Computed values

Crystal	Space group	Functional	Result
SrGaBi2	P4/nmm	r2SCAN+rVV10	average Bader volume of Sr 20.7 Å3; average Bader volume of Ga 22.3 Å3; average Bader volume of Bi 39.1 Å3
Pt4RhRu	P4/mmm, #123	DFT-r2SCAN	first-neighbor distance r(Ru–Pt) 2.70 Å; smallest platinum–platinum separation d_min 2.74 Å; smallest rhodium–rhodium separation d_min 2.74 Å
CsScO2	R-3m	LDA (VWN)	CBM effective mass 0.44 m0
eta-carbide-type Ni2Ti4O	-	HISS	largest atomic spin magnetic moment 0.619 Bohr magnetons